DFT results

C4 Si3 Ti1 (#115), (001)-plane biaxial strain: +2% by PBEsol on HSE06 bands + spin-orbit coupling (remark: doubtful) -> out-of-plane electron mobility at room temperature under in-plane strain 652.0 cm² V⁻¹ s⁻¹